DFT results

monoclinic ScMo(BO3)2 [C2/c] / r²SCAN / density: 4.28 g/cm³ / energy relative to the most stable decomposition products: 39 meV/atom / E_coh: 6.63 eV/atom
trigonal Zr2CoCuSn2 [P3m1] / r²SCAN / modulus of rigidity: 69.2 GPa / Young's modulus: 173 GPa / Poisson's ratio: 0.25 / density: 8.04 g/cm³ / bulk modulus under hydrostatic loading: 114 GPa / universal anisotropy: 0.22
Hf5C4As [Immm] / GGA-PBEsol / volume: 13.6 Å³/atom
ZrRhGa2 [Cmcm] / r²SCAN / stiffness coefficient c44: 71.4 GPa / stiffness coefficient c55: 107 GPa / stiffness coefficient c66: 46.1 GPa
PbTiS3 [P4mm] / HSE06 / density: 4.728 g/cm³ / mean nearest-neighbor separation: 2.391 Å / a: 4.649 Å / unit-cell parameter c: 5.708 Å / average distance from the S site to its first coordination shell: 2.375 Å; vs lab value: PbTiS3 (tetragonal): density 5.74 g/cm³ (calculated from X-ray cell)
orthorhombic Cu2CdGeSe2Te2 [Fmm2] / OFR2 (remark: doubtful: it includes the strain energy of another functional's geometry) / E_f: -0.26 eV/atom
TiZrSnC [P63mc] / SOGGA / volume: 15.9 Å³/atom
TlCa2AcSe4 [P2/m] / r2SCAN+rVV10 shifted to the HSE06 gap / computed energy difference ΔE (absorption onset minus band gap): 1.70 eV / absorption threshold for vertical transitions at α = 10 μm⁻¹: 3.44 eV / direct contribution to the absorption coefficient at 589 nm: 0.24 per μm / ideal solar cell efficiency for a 0.5 μm thick absorber with direct absorption only: 4.0 %
rhombohedral MgCN2 [R-3m], uniaxial strain ε = -2.4% along [11-20] / r²SCAN / volume: 10.6 Å³/atom
OsF6 [R-3] / rVV10 / computed E_gap: 0.00 eV
orthorhombic Sr3TeS2 [Immm], Te-on-S antisite defect / r2SCAN+rVV10 with HSE06 band edges / no. of unpaired electrons for defect charge +1: 1 / no. of unpaired electrons for defect charge 0: 0.00
tetragonal YPuO2Te [I4mm] / r2SCAN shifted to the HSE06 gap / static index of refraction (electronic only): 2.50 / electronic contribution to the dielectric constant: 6.27 / refractive index at a wavelength of 589 nm: 2.78 / double refraction at long wavelengths: 0.236 / optical anisotropy Δn (589 nm): 0.418 / absorption threshold for vertical transitions at α = 1 μm⁻¹: 2.31 eV
junction between β-Al0.5Ga1.5O3 and β-Al1.5Ga0.5O3, strained to β-Al1.5Ga0.5O3 (−201) / a dielectric-dependent hybrid + spin-orbit coupling / Ec(β-Al1.5Ga0.5O3) - Ec(β-Al0.5Ga1.5O3): 0.958 eV / computed energy gap of β-Al0.5Ga1.5O3: 5.75 eV / computed energy gap of β-Al1.5Ga0.5O3: 7.04 eV
tetragonal UTcNi2 [P4/mmm] / r²SCAN / average interband dielectric loss factor ε″ over the 800–2500 nm band: 36
tetragonal CuZn2AlS4 [I-42m] / r2SCAN+rVV10 / E_f: -0.97 eV/atom
tetragonal Pt4NiCu5 [P4/mmm], cell parameters taken from Pt4AuCu5 / OFR2 / average DOS within approximately ±0.2 eV of the Fermi level: 1.016 states/eV per atom / spin polarisation in the vicinity of the Fermi level: -24.08 % / maximum atom-resolved spin moment: 0.400 μB
Ca5Ag2Sn [I4/mcm] / r²SCAN / ρλ along the worst axis: 45.4 ×10⁻¹⁶ Ω m²
tetragonal Ag5InF8 [I-4] / HSE06 / computed E_gap: 1.88 eV
orthorhombic Pb2FeIrO8 [Cmmm] / r²SCAN / abs(m_spin) on Fe (SOC): 3.80 μB / abs(m_spin) on Ir (SOC): 0.70 μB
trigonal InSnSb [P3m1], uniaxial strain ε = +0.75% along [0001] / LDA / average DOS within approximately ±0.2 eV of the Fermi level: 0.394 states/eV per atom / ⟨vF⟩: 9.061 10⁵ m/s / strain energy per atom: 0.381 meV/atom / uniaxial stress (tension positive): 0.228 GPa
tetragonal Ca4PdZn [P4/mmm] / r²SCAN / stiffness coefficient c11: 63.4 GPa / stiffness coefficient c12: 14.7 GPa / stiffness coefficient c13: 17.1 GPa / stiffness coefficient c33: 43.3 GPa / stiffness coefficient c44: 14.6 GPa / stiffness coefficient c66: 16.2 GPa
cubic YCu7O12 [Im-3] / HSE06 / computed E_gap: 1.88 eV
amorphous (Al2O3)0.429(MgO)0.471(SiO2)0.1 / r2SCAN+rVV10 (remark: a learned potential made the glass) / electronic contribution to the dielectric constant: 2.77 / ε(0): 8.85
LiBeAs [P4/nmm], electrons / HSE06 + spin-orbit coupling / maximum power factor divided by relaxation time at room temperature: 26 ×10¹⁰ W/(m K² s) / maximum power factor divided by relaxation time at 600 K: 69 ×10¹⁰ W/(m K² s) / maximum power factor divided by relaxation time at 900 K: 110 ×10¹⁰ W/(m K² s)
monoclinic SrCu2Sn2 [C2/m] / r²SCAN / compression modulus: 62 GPa
monoclinic LaLu3N2Se2F2 [Cm] / GGA-PBEsol / lowest optical-branch frequency at the BZ center (negative for an imaginary mode): 64.12 1/cm / average high-frequency dielectric constant: 6.301 / direction-averaged n(0): 2.510
K3PdH5 [P4/mbm] / r²SCAN / density-of-states mass of conduction electrons: 1.8 mₑ / effective density of states for electrons at room temperature: 6.2e+19 cm^-3 / gap to the next-higher conduction band: 0.00 eV / hole mass: 2.0 mₑ / hole density-of-states effective mass: 1.8 mₑ / hole effective density of states (Nv) at room temperature: 6e+19 cm^-3
C6H9FO4 [P212121] / r2SCAN+rVV10 / density-of-states mass of conduction electrons: 9.9 mₑ / effective density of states for electrons at room temperature: 7.8e+20 cm^-3 / gap to the next-higher conduction band: 0.00 eV / hole mass: 9.2 mₑ / hole density-of-states effective mass: 7.3 mₑ / hole effective density of states (Nv) at room temperature: 5e+20 cm^-3
orthorhombic YCoO3 [Pnma], electron carriers / r2SCAN+U + spin-orbit coupling / thermoelectric power at 900 K and a carrier density of 1e+18 cm⁻³: -814 uV/K / thermoelectric power at 900 K and a carrier density of 1e+19 cm⁻³: -616 uV/K / thermoelectric power at 900 K and a carrier density of 1e+20 cm⁻³: -418 uV/K / thermoelectric power at 900 K and a carrier density of 1e+21 cm⁻³: -224 uV/K
V3S4 [P63/m], Br substituting for S (4-fold site), 12.5% Br / r²SCAN / average DOS within approximately ±0.4 eV of the Fermi level: 0.411 states/eV per atom
Im-3m Cs(110) on I41md NbP(101) / r2SCAN+rVV10 / shortest interatomic distance across the interface: 3.20 Å / ΔΦ (Cs relative to NbP): -3.33 eV
tetragonal Sr2SeH2 [I4/mmm] / PET-MAD-S 1.6+D3(BJ) (machine-learned potential) / elastic tensor component C44: 20.15 GPa / polycrystalline Poisson's ratio ν (Hill average): 0.239 / isotropic aggregate VP: 4.293 km s⁻¹ / aggregate shear-wave velocity VS: 2.515 km s⁻¹ / elastic Debye temperature θD: 306.7 K